| Compound | Symmetry | Functional | Remark | Total magnetic moment [μB/formula unit] |
|---|---|---|---|---|
| monoclinic LiZn4GaN4 | C2, #5 | HSE06 | - | 0.00 |
| NaNi3O5 | Pnma | r²SCAN | - | 0.00 |
| Gd6TeO12 | R-3 | r²SCAN | other calculations of this phase find no net moment | 42.00 |
| monoclinic SrNb2O6 | C2/m, #12 | r²SCAN | - | 0.00 |
| cubic Mo4GaTe4Se4 | F-43m, #216 | TM | doubtful: the smearing may have much effect on the result | 0.91 |
| orthorhombic FeNi7B4 | Cmm2, #35 | optB86b-vdW | another spin order may be lower | 1.96 |
| hexagonal Nb4GaC2 | P63/mmc, #194 | PBEsol | - | 0.00 |
| orthorhombic CsGd2Ag3Se5 | Cmcm, #63 | r2SCAN+rVV10 | - | 0.00 |
| orthorhombic V2FePd6 | Fmmm, #69 | r²SCAN | - | 0.00 |
| cubic AgTe | Fm-3m, #225 | r2SCAN+rVV10 | - | 0.00 |
| filled skutterudite LaOs4Sb12 | - | B3LYP | - | 0.63 |
| HfVO4 | P4/mmm | TPSS | another spin order may be lower | 1.00 |